Calculated properties

Task: estimate the HSE06 result for monoclinic rubidium cerium cadmium sulfide Rb<sub>3</sub>Ce<sub>2</sub>CdS<sub>6</sub> in #12.
Answer: calculated energy gap 0.32 eV

Q: What does r2SCAN shifted to the HSE06 gap+SOC give for SrCa2Te3 in Immm?
A: The calculated energy difference ΔE (absorption onset minus band gap) is 1.01 eV, the direct absorption edge (α = 10 μm⁻¹) is 3.36 eV, the coefficient of direct absorption for 589 nm light is 0.00 per μm and the maximum theoretical PV efficiency for a 0.5-micrometer-thick absorber (direct absorption only) is 2.5 %.

Q: What does PBEsol give for GaAl3As3Sb in R3m?
A: The effective mass of electrons is 0.10 m0.

Q: What does r²SCAN give for La4Y3 in I4/mmm?
A: The ε<sub>2</sub>^inter(0.5 eV) is 45, the ε<sub>2</sub>^inter(0.75 eV) is 33, the ε<sub>2</sub>^inter(1 eV) is 39, the ε<sub>2</sub>^inter(1.25 eV) is 37, the ε<sub>2</sub>^inter(1.5 eV) is 29 and the ε<sub>2</sub>^inter(2 eV) is 21.

Task: estimate the r2SCAN+rVV10 result for monoclinic lanthanum bismuth antimonide La<sub>8</sub>Bi<sub>3</sub>Sb<sub>3</sub> in #5.
Answer: slope of ln(magnetic moment) vs. ln(volume) 12.8 and incompressibility K 50.2 GPa

Task: estimate the r²SCAN result for Ti3Ni4P4 in Immm.
Answer: DOS at E<sub>F</sub> 0.57 per eV per atom

Task: estimate the r2SCAN+rVV10 with HSE06 band edges result for S on W's site in WMoS4 in P-6m2 (in the growth that favours it most).
Answer: E<sub>form</sub> (E<sub>F</sub> at midgap) 3.42 eV

Q: What does r2SCAN+rVV10 give for monoclinic tantalum sulfide TaS<sub>5</sub> in #11?
A: The DOS at E<sub>F</sub> is 0.27 per eV per atom.

Task: estimate the r2SCAN+rVV10 result for C14H14Cl2FeN3O3 in P-1.
Answer: effective mass m<sub>n</sub>* for electrons 13° away from [1−10] 37 m0

Task: estimate the r2SCAN+rVV10 result for monoclinic Ge<sub>2</sub>Se<sub>3</sub>S in #8.
Answer: average phonon frequency of the Ge atoms 203 cm^-1, average phonon frequency of the Se atoms 138 cm^-1 and average phonon frequency of the S atoms 240 cm^-1

Q: What does HSE06 give for a (110)-oriented film of intermetallic Co<sub>2</sub>GaAl (approximately 8 Å thick, with Mn on the outermost Al sites)?
A: The calculated energy gap is 0.00 eV.

Q: What does r²SCAN give for monoclinic intermetallic La<sub>2</sub>Mg<sub>3</sub>Cu<sub>2</sub> in #12?
A: The stiffness coefficient c<sub>44</sub> is 26.2 GPa, the stiffness coefficient c<sub>55</sub> is 17.1 GPa, the stiffness coefficient c<sub>66</sub> is 33.9 GPa, the stiffness coefficient c<sub>15</sub> is 4.4 GPa, the stiffness coefficient c<sub>25</sub> is -8.1 GPa and the stiffness coefficient c<sub>35</sub> is 0.7 GPa.

Task: estimate the a learned potential result for amorphous Si51Al41Ti8 oxide.
Answer: density 2.475 g/cm3, total atom concentration 71.918 atoms/nm³ and average cation CN 4.166

Q: What does r²SCAN give for LiPO2F2 in C2/c?
A: The electron effective mass at 3° from c* is 0.66 m0, the effective mass of electrons along the crystallographic b axis is 0.67 m0 and the electron effective mass in a direction tilted 3 degrees from the a axis is 0.68 m0.

Task: estimate the r2SCAN+D3(BJ) result for a nanosheet of monoclinic hafnium zirconium selenide HfZr<sub>4</sub>Se<sub>10</sub> in #12 (layer count 1).
Answer: calculated energy gap 0.86 eV

Q: What does r²SCAN give for NiRhSn4 in I4/mcm?
A: The EFG V<sub>zz</sub> (Ni) is -2.19 ×10²¹ V/m², the η<sub>Q</sub>(Ni) is 0.00, the magnitude of C<sub>Q</sub>(Ni) is 8.56 MHz, the max. NQR freq. (Ni) is 4.28 MHz, the EFG V<sub>zz</sub> (Rh) is -0.72 ×10²¹ V/m² and the η<sub>Q</sub>(Rh) is 0.00.